First-principles data

We ran r²SCAN on the Ag2SiS3(001) surface in P21/c (half a plane of Ag termination above 2 S, Ag, S, 2 Si, S, Ag, 2 S, 2 Ag and 2 S) and found that its mean in-plane tensile surface stress is -0.4 N/m.